AlBe4Ni in #216; r²SCAN with the coupling to phonons; Sommerfeld coefficient γ in r2SCAN, with any correction for spin-orbit coupling: 3.68 mJ/(mol K²)
In2HgTe2 in #11; Eliashberg theory (on r²SCAN's linear response, with PBEsol's spin-orbit correction); Sommerfeld coefficient γ in r2SCAN, with any correction for spin-orbit coupling: 8.49 mJ/(mol K²); superconducting temperature by anisotropic Eliashberg theory in r2SCAN, with any correction for spin-orbit coupling: 3.3 K; electron-phonon coupling λ: 1.00; superconducting temperature by isotropic Eliashberg theory in r2SCAN, with any correction for spin-orbit coupling: 3.2 K; spread of the superconducting gap over the Fermi surface in r2SCAN, with any correction for spin-orbit coupling: 28 %; London penetration depth without defects in r2SCAN, with any correction for spin-orbit coupling: 69 nm
ZrSc4P5 in #194, spin-orbit: if heavy; r²SCAN with the coupling to phonons; Sommerfeld coefficient γ in r2SCAN, with any correction for spin-orbit coupling: 14.07 mJ/(mol K²)
Pt2NiSc4 in #166; Eliashberg theory (on r²SCAN's linear response, with PBEsol's spin-orbit correction); Sommerfeld coefficient γ in r2SCAN, with any correction for spin-orbit coupling: 8.90 mJ/(mol K²); superconducting temperature by anisotropic Eliashberg theory in r2SCAN, with any correction for spin-orbit coupling: 0.0 K; electron-phonon coupling λ: 0.19; superconducting temperature by isotropic Eliashberg theory: 0.0 K; product of λ and the phonons' mean square energy in r2SCAN, with any correction for spin-orbit coupling: 71 meV²; logarithmic mean energy of the phonons that couple in r2SCAN, with any correction for spin-orbit coupling: 15.5 meV
Ba4Al4Ge3Si in P-6m2, spin-orbit: if heavy; r²SCAN with the coupling to phonons; Sommerfeld coefficient γ in r2SCAN, with any correction for spin-orbit coupling: 37.30 mJ/(mol K²)
Nb2Se in P4/nmm; r²SCAN with the coupling to phonons; Sommerfeld coefficient γ in r2SCAN, with any correction for spin-orbit coupling: 8.51 mJ/(mol K²)
AlNbTiC in #164; r²SCAN with the coupling to phonons; Sommerfeld coefficient γ in r2SCAN, with any correction for spin-orbit coupling: 2.93 mJ/(mol K²)